First-principles data

At the DFT (PBEsol) level, ordered In0.4Al0.6P0.4As0.6 [R3m, #160] shows a volume of the conventional unit cell (hexagonal axes, 30 atoms) of 716.4 Å³.
According to r2SCAN meta-GGA, Al4GeO8 [C2/m, #12] has a volume of the conventional unit cell of 256.8 Å³ and a number of atoms in the cell of 26.
According to r²SCAN+rVV10, LaBiTe [Pnma] has a volume of the conventional unit cell (12 atoms) of 392.8 Å³.
At the r²SCAN+D4 level, fayalite (Fe2SiO4) shows a volume of the conventional unit cell (28 atoms) of 301.0 Å³.
At the HSE06 hybrid DFT level, Ir2Zr2La [I4/mmm, #139] shows a volume of the conventional unit cell (10 atoms) of 226.5 Å³.
According to r2SCAN meta-GGA, Pt3Ir [Pmmm, #47] has a volume of the conventional unit cell (4 atoms) of 60.25 Å³.
According to optB88-vdW, alpha-cristobalite SiO2 [P41212, #92] has a volume of the conventional unit cell (Z = 4) of 163.6 Å³.
According to HSEsol, FeLu8Ge3O20 [P1, #1] has a volume of the conventional unit cell of 420.5 Å³ and a number of atoms in the cell of 32.
According to r²SCAN+D3(BJ), TeSeO4 [Pmc21] has a volume of the conventional unit cell (Z = 2) of 176.8 Å³.
At the optB86b-vdW level, ScInTe3 [R3m] shows a volume of the conventional unit cell (hexagonal axes) of 491.8 Å³ and a number of atoms in the cell of 15.
According to HSE06 hybrid DFT, Zn3Pd3Mg5Lu [Imm2, #44] has a volume of the conventional unit cell (Z = 2) of 421.9 Å³.
According to rev-vdW-DF2, ordered Sn0.25Ge0.75Se [Cc, #9] has a volume of the conventional unit cell (32 atoms) of 784.3 Å³.
According to DFT (PBE), NaF [I4/mcm, #140] has a volume of the conventional unit cell (16 atoms) of 281.6 Å³.
At the DFT (PBEsol) level, V2HfH4 [I41/a, #88] shows a volume of the conventional unit cell (Z = 4) of 222.6 Å³.
At the PET-OMAD-S (machine-learned potential) level, Pb4S3Te [R3m] shows a volume of the conventional unit cell (hexagonal axes, 24 atoms) of 773.7 Å³.
According to DFT (PBEsol), GaNi2AgF8 [Cmmm, #65] has a volume of the conventional unit cell (Z = 2) of 290.8 Å³ and a volume per atom of 12.12 Å³.
At the SevenNet-l3i5 (machine-learned potential) level, CoAl3 [P-3m1] shows a volume of the conventional unit cell of 57.67 Å³ and a number of atoms in the cell of 4.
According to DFT (PBEsol), HfCs2BrI5 [I4mm, #107] has a volume of the conventional unit cell (18 atoms) of 747.4 Å³.
According to r²SCAN+U+rVV10, CoSrCl4 [I41/a, #88] has a volume of the conventional unit cell (24 atoms) of 599.0 Å³ and a volume per atom of 24.96 Å³.
According to HSE06+D3, Pt2B [P63/mmc] has a volume of the conventional unit cell of 73.02 Å³ and a number of atoms in the cell of 6.
According to TPSSh, MgCdO2 [I-42d] has a volume of the conventional unit cell of 224.4 Å³ and a number of atoms in the cell of 16.
At the HSE06 hybrid DFT level, Zr2N [P42/mnm, #136] shows a volume of the conventional unit cell of 95.57 Å³, a number of formula units Z of 2 and a volume per atom of 15.93 Å³.
According to r2SCAN meta-GGA, RuVNbC [P-3m1, #164] has a volume of the conventional unit cell (8 atoms) of 100.8 Å³.
At the SOGGA11 level, SnSrF6 [R-3, #148] (remark: doubtful) shows a volume of the conventional unit cell (hexagonal axes) of 427.0 Å³ and a number of formula units Z of 3.